trigonal Sr4Ta2O9 (P-3c1) | r²SCAN | vib. free energy (50 K): 58 meV atom⁻¹ | vib. free energy (100 K): 55 meV atom⁻¹ | vib. free energy (200 K): 43 meV atom⁻¹ | vib. free energy (298 K): 23 meV atom⁻¹ | vib. free energy (600 K): -77 meV atom⁻¹ | vib. free energy (1000 K): -266 meV atom⁻¹